Calculated properties

amorphous In$_{2}$O$_{3}$–SnO$_{2}$ (68.1 mol% In$_{2}$O$_{3}$, 31.9 mol% SnO$_{2}$) by r²SCAN (remark: a learned potential made the glass) => static relative permittivity 15.692
amorphous Hf55Si45 oxide by r²SCAN (remark: a learned potential made the glass) => static relative permittivity 9.878
amorphous Sb$_{40}$Se$_{36}$S$_{24}$ (at.%) by r²SCAN (remark: a learned potential made the glass) => static relative permittivity 28.528
amorphous Ge$_{16}$Si$_{11}$P$_{6}$Se$_{67}$ (at.%) by r²SCAN (remark: a learned potential made the glass) => static relative permittivity 6.975
amorphous (Al$_{2}$O$_{3}$)$_{0.504}$(HfO$_{2}$)$_{0.496}$ by r²SCAN (remark: a learned potential made the glass) => static relative permittivity 11.915
amorphous (HfO$_{2}$)$_{0.837}$(Al$_{2}$O$_{3}$)$_{0.116}$(La$_{2}$O$_{3}$)$_{0.047}$ by r²SCAN (remark: a learned potential made the glass) => static relative permittivity 17.330
amorphous Nb55Ti30Ta15 oxide by r²SCAN (remark: a learned potential made the glass) => static relative permittivity 27.677
amorphous (SnO$_{2}$)$_{0.52}$(SiO$_{2}$)$_{0.3}$(WO$_{3}$)$_{0.18}$ by r²SCAN (remark: a learned potential made the glass) => static relative permittivity 9.38
amorphous Si$_{23}$Te$_{77}$ (at.%) by r²SCAN (remark: a learned potential made the glass) => static relative permittivity 16.881
non-crystalline Si0.88B0.12OxNy (N/(N+O) = 0.79) by r²SCAN (remark: a learned potential made the glass) => static relative permittivity 7.890
amorphous Si$_{0.53}$Al$_{0.25}$Zr$_{0.22}$O$_{0.8}$N$_{0.71}$ by r²SCAN (remark: a learned potential made the glass) => static relative permittivity 11.221
amorphous Ge$_{27}$Te$_{17}$Se$_{56}$ (at.%) by r²SCAN (remark: a learned potential made the glass) => static relative permittivity 10.015
amorphous (Al$_{2}$O$_{3}$)$_{0.648}$(Y$_{2}$O$_{3}$)$_{0.257}$(SrO)$_{0.095}$ by r²SCAN (remark: a learned potential made the glass) => static relative permittivity 11.546
amorphous (SiO$_{2}$)$_{0.443}$(Al$_{2}$O$_{3}$)$_{0.165}$(CaO)$_{0.291}$(B$_{2}$O$_{3}$)$_{0.101}$ by r²SCAN (remark: a learned potential made the glass) => static relative permittivity 6.776
amorphous Ge$_{27}$As$_{19}$Se$_{54}$ (at.%) by r²SCAN (remark: a learned potential made the glass) => static relative permittivity 11.356
amorphous (Al$_{2}$O$_{3}$)$_{0.366}$(ZrO$_{2}$)$_{0.473}$(La$_{2}$O$_{3}$)$_{0.16}$ by r²SCAN (remark: a learned potential made the glass) => static relative permittivity 17.1